formula, space group, method, result
Mg8SiGe3O16, "Pm, #6", SevenNet-0 (machine-learned potential), volume of the conventional unit cell (28 atoms) 312.4 Å³; volume per atom 11.16 Å³
ZrPtSi2, "Pmn2_1, #31", DFT-LDA, volume of the conventional unit cell (8 atoms) 121.8 Å³; volume per atom 15.22 Å³
LaGeAlTiO6, F-43m, SCAN, volume of the conventional unit cell (Z = 4) 442.4 Å³
HfNiSi2, "P4/mmm, #123", DFT (r2SCAN), volume of the conventional unit cell 55.99 Å³; number of formula units Z 1; volume per atom 14.00 Å³
Al2B3N4P, "Imm2, #44", DFT (PBEsol), volume of the conventional unit cell (Z = 2) 174.9 Å³; volume per atom 8.744 Å³
Cs4Li4PoTe3, "I4mm, #107", PET-MAD-S 1.6 (machine-learned potential), volume of the conventional unit cell (24 atoms) 857.4 Å³
wurtzite InN, "P6_3mc, #186", optB86b-vdW, volume of the conventional unit cell (Z = 2) 63.00 Å³
IrSb, "P6_3/mmc, #194", DFT (PBEsol), volume of the conventional unit cell 77.20 Å³; number of atoms in the cell 4; volume per atom 19.30 Å³